DFT results

formula; space group; functional; Re(ε) at 633 nm; imaginary dielectric function ε_2(633 nm)
monoclinic Mg3Ga4Al2; C2/m, monoclinic; DFT (r2SCAN); 11; 37